Computed values

According to PBEsol, FeSi-type RuSi (P213) has a min. optical phonon freq. at Γ (imag. as negative) of 163.4 cm-1, a directionally averaged linear coefficient of thermal expansion (CTE) at 300 K of 5.639 ppm/°C, a macroscopic Grüneisen parameter at 300 K of 1.418, an isobaric heat capacity at 300 K of 43.18 J/(mol K) and an entropy at 298.15 K of 44.80 J/(mol K).
At the PBEsol level, pyrite-type PdAs2 shows a min. optical phonon freq. at Γ (imag. as negative) of 90.66 cm-1, a directionally averaged linear coefficient of thermal expansion (CTE) at 300 K of 8.986 ppm/°C, a macroscopic Grüneisen parameter at 300 K of 1.611, an isobaric heat capacity at 300 K of 71.19 J/(mol K) and an entropy at 298.15 K of 92.55 J/(mol K).